First-principles data

* Sc₃CuO₆ (space group P1̄): PBEsol cell volume V (Z = 1) 107.3 Å³, volume per atom 10.73 Å³